DFT results

1. tetragonal IrY₂O₆ (P4₂/mnm): r2SCAN net moment 0.00 μB/atom
2. hexagonal ZrMgTe₃ (P6₃/mmc): r²SCAN+rVV10 net moment 0.00 μB/atom